{"compound": "VSn3SSe7", "space_group": "Cm", "method": "DFT-LDA", "magnetic moment [μB/atom]": 0.00}
{"compound": "Fe2SbTe", "space_group": "P-6m2", "method": "r2SCAN meta-GGA", "E_form [eV per atom]": 0.10}